First-principles data

MACE-MPA-0+D3(BJ) (machine-learned potential) gives Cu2Sb2SeSTe2 (space group #10) a cell volume V of 388.1 Å³ and a number of formula units Z of 2.
HSE12s predicts that Sr2RuTlO6 (space group Fm-3m) (remark: not the ground state) has a cell volume V of 538.3 Å³ and a number of formula units Z of 4.